1. NaLi2LaP2 (space group P-3m1, trigonal): r2SCAN meta-GGA V/N 19.2 Å3/atom